First-principles data

Ag3HfF7 in Cm, monoclinic / r2SCAN+rVV10 / unit cell volume (22 atoms) 307.1 Å³ / volume per atom 13.96 Å³
HgMg3S2Se2 in Pmm2 / r²SCAN / unit cell volume 201.7 Å³ / number of formula units Z 1
C6H18Cl2N2O2 in P-1, triclinic / r2SCAN+rVV10 / unit cell volume (60 atoms) 513.0 Å³
BaSiF6 in R-3m / r²SCAN / unit cell volume (hexagonal axes) 313.4 Å³ / number of atoms in the cell 24
Sn2CuIn2 in C2/m / PET-OMat-S (machine-learned potential) / unit cell volume 242.2 Å³ / number of atoms in the cell 10 / volume per atom 24.22 Å³
SrIn2SnO6 in R-3, rhombohedral / MACE-MPA-0+D3(BJ) (machine-learned potential) / unit cell volume (hexagonal axes) 473.3 Å³ / number of formula units Z 3
Pt3Bi2S2 in I213, cubic / r2SCANh / unit cell volume 607.3 Å³ / number of formula units Z 4
MnV2O5 in Cmcm, orthorhombic / r2SCAN+U / unit cell volume 365.8 Å³ / number of formula units Z 4
Ba17Ca9CrO27 in Cm, monoclinic / PBE0 / unit cell volume 1970 Å³ / number of formula units Z 2
body-centered cubic vanadium metal / r²SCAN / unit cell volume (2 atoms) 26.52 Å³
Cs2InSb in P21/m / AM05 / unit cell volume (8 atoms) 386.0 Å³
FeIn2AlO6 in P-6m2, hexagonal / r2SCAN+U / unit cell volume (Z = 1) 113.5 Å³ / volume per atom 11.35 Å³
CsLaHf2Se6 in P-6m2 / PBEsol / unit cell volume (Z = 1) 262.9 Å³
FeRu3Ga12 in Amm2, orthorhombic / r²SCAN / unit cell volume 545.4 Å³ / number of formula units Z 2
YPbAsI2 in P-6m2, hexagonal / optB88-vdW / unit cell volume 226.1 Å³ / number of formula units Z 1
MoAu2 in P6/mmm, hexagonal / PBEsol / unit cell volume 48.96 Å³ / number of formula units Z 1
MgScPt6 in P4/mmm, tetragonal / HSE06 / unit cell volume (Z = 1) 122.7 Å³
zinc metasilicate in Ibam, orthorhombic / MACE-MPA-0 (machine-learned potential) / unit cell volume 290.6 Å³ / number of formula units Z 4
Sr2CdBi2 in Cmc21, orthorhombic / PBEsol / unit cell volume 682.7 Å³ / number of atoms in the cell 20
InGa4NAs4 in R3m / GFN1-xTB (tight binding) / unit cell volume (hexagonal axes) 646.8 Å³ / number of atoms in the cell 30 / volume per atom 21.56 Å³
HgPb3Se2Te2 in Cmmm, orthorhombic / r²SCAN / unit cell volume 494.7 Å³ / number of atoms in the cell 16
TiNbSb in I4/mmm, tetragonal / MS0 / unit cell volume 231.1 Å³ / number of atoms in the cell 12 / volume per atom 19.26 Å³
aluminium diboride in P6/mmm, hexagonal / HSE06 / unit cell volume (Z = 1) 25.35 Å³
MnCoSi in P-3m1 / r2SCAN+rVV10 / unit cell volume (6 atoms) 64.86 Å³ / volume per atom 10.81 Å³